Calculated properties

Ca2 N3 Ta1 (Cmc2₁) by r2SCAN -> average volume per atom 14.2 Å³/atom